Computed values

| formula | symmetry | case | theory | result |
|---|---|---|---|---|
| C | Fd-3m | interstitial Zn | r2SCAN with HSE06 band edges | unpaired electrons (charge +2) 0.00; unpaired electrons (charge +1) 1; unpaired electrons (charge 0) 0.00 |
| Cu1 Mg2 Zr1(100) slab | I4/mmm | - | DFT (r2SCAN) | surface energy 1.40 J/m² |
| Ba1 La1 Se2 | R-3m | - | r2SCAN+rVV10 | mean interband ε2 from 800 to 2500 nm 1.3 |
| Au1 Pt1 Rh1 Ti1 | Pmmm | on the lattice of ZrRhPtAu | PET-OMAD-S (machine-learned potential) | lowest optical phonon at the zone centre (negative if imaginary) 46.21 cm⁻¹ |